ScPtAl in Pnma, (001) surface, ending in Sc over Pt by DFT-r2SCAN → mean of the two principal surface stresses (tension positive) 1.3 N/m
Co8Al in I4/mmm by DFT-r2SCAN → cell volume per atom 11.1 Å3/atom
Ba2 Fe1 Lu1 O6 in Fm$\bar{3}$m, no. 225 by r2SCAN+U → maximum integrated spin magnetization within an atomic sphere 2.79 Bohr magnetons
Ba1 Cr2 Se4 in Pmmn, no. 59 by r2SCAN+rVV10 → Ba 5p orbital occupancy per atom 6.0, occupied Ba 5p band centre relative to the VBM -13.20 eV, Cr 3d orbital occupancy per atom 4.7, occupied Cr 3d band centre relative to the VBM -2.09 eV, Se 4p orbital occupancy per atom 4.8, occupied Se 4p band centre relative to the VBM -2.63 eV
In3 Mo1 Pt12 in P4/mmm, no. 123 by DFT-r2SCAN → C$_{11}$ 313 GPa, C$_{12}$ 191 GPa, C$_{13}$ 190 GPa, C$_{33}$ 303 GPa, C$_{44}$ 91.3 GPa, C$_{66}$ 96.1 GPa
LaPd2InGa2 in P-3m1 by DFT-r2SCAN → In 5s orbital occupancy per atom 1.0, centre of gravity of the occupied In 5s states with respect to the Fermi energy -6.47 eV, In 5p orbital occupancy per atom 2.0, centre of gravity of the occupied In 5p states with respect to the Fermi energy -3.91 eV, Ga 4s orbital occupancy per atom 1.2, centre of gravity of the occupied Ga 4s states with respect to the Fermi energy -6.27 eV
Br5 K2 V1 in C2, no. 5 by r2SCAN+U+rVV10 shifted to the HSE06 gap → E$_{onset}$ (direct absorption, α = 1/μm) 3.17 eV, theoretical blueshift of the absorption onset from the bandgap 0.05 eV, E$_{onset}$ (direct absorption, α = 10/μm) 4.08 eV, 589 nm absorption coefficient due to k-conserving transitions 0.00 per μm, photovoltaic efficiency limit of a 0.5 μm film from direct optical transitions 1.3 %
As1 Ca2 N1 Zn1 in P2$_1$/m, no. 11, p-type carriers by HSE06+SOC → thermopower at 600 K for a doping level of 1e+18 cm⁻³ 511 μV/K, thermopower at 600 K for a doping level of 1e+19 cm⁻³ 316 μV/K, thermopower at 600 K for a doping level of 1e+20 cm⁻³ 146 μV/K, thermopower at 600 K for a doping level of 1e+21 cm⁻³ 40 μV/K
Mg2AuZn in Cmcm by DFT-r2SCAN → G 35.1 GPa, E-modulus 90.8 GPa, Poisson's ratio σ 0.29, density 7.21 g/cc, hydrostatic bulk modulus 73.6 GPa, elastic anisotropy (universal index) 1.1
PtIn3 in Cmcm by DFT-r2SCAN → B$_0$ 88 GPa
La1 Ni1 P1 in P6$_3$/mmc, no. 194 by DFT-r2SCAN → mean phonon frequency ⟨ω⟩ for La atoms 106 cm⁻¹, mean phonon frequency ⟨ω⟩ for Ni atoms 152 cm⁻¹, mean phonon frequency ⟨ω⟩ for P atoms 256 cm⁻¹
C3 Cr4 Ga3 Y2 in C2/c, no. 15 by DFT-r2SCAN → d ln M/d ln V 1.55, hydrostatic bulk modulus 127 GPa